Simulation summary

* Hf$_2$CN$_4$(11$\bar{2}$0) (P$\bar{3}$m1, No. 164), 8.8 Å film: HSE calculated energy band gap 2.9 eV
* SrAg2SnSe2S2 (C2): r²SCAN+rVV10 F$_{vib}$(50 K) 24 meV per atom, F$_{vib}$(100 K) 17 meV per atom, F$_{vib}$(200 K) -11 meV per atom, F$_{vib}$(298 K) -49 meV per atom, F$_{vib}$(600 K) -210 meV per atom, F$_{vib}$(1000 K) -484 meV per atom
* arsenopyrite-type FeAsTe, -3% uniaxial strain along [010]: PET-OMat-S (machine-learned potential) energy difference ΔE with respect to the unstrained lattice 11.62 meV per atom, stress along the uniaxial loading direction (positive for tension) -7.060 GPa
* CaC2-type BaO$_2$, N$_\text{O}$ center: the study of a defect (r²SCAN, against HSE06's band edges) defect formation energy for a midgap Fermi level, minimized over the allowed atomic chemical potentials 2.28 eV
* Ta$_5$Sr$_3$O$_{15}$ (P4/mbm, No. 127): r²SCAN volume 13 Å3/atom
* RhBa$_2$ (P$\bar{3}$m1, No. 164), on the lattice of Ba2Au: r²SCAN (remark: without LO-TO splitting) highest Γ-point phonon frequency 91 cm-1
* NaLi2Ga9Sn3P12 (P3m1): HSE calculated energy band gap 1.0 eV
* Rb$_2$FrAt$_3$ (P$\bar{3}$m1, No. 164): r²SCAN+rVV10 basal-plane hole effective mass 2.4 m0, hole effective mass along the c axis 2.7 m0